Calculated properties

Task: estimate the r2SCAN+rVV10 result for monoclinic NaGaTeSe (Cc, #9).
Answer: magnetic moment 0.00 μB/formula unit

Q: What does r2SCAN meta-GGA give for monoclinic V2Mn4Zn3C3 (C2/c, #15)?
A: The total magnetic moment is 0.00 μB per formula unit.

Q: What does r2SCAN+rVV10 give for monoclinic Cd2Al4Cr3Te12 (C2/m, #12) (remark: the magnetic order is undecided)?
A: The net moment is 10.00 μB/formula unit.

Q: What does r2SCAN+rVV10 give for rhombohedral YbSn2P2 (R-3m, #166)?
A: The magnetic moment is 0.00 μB/formula unit.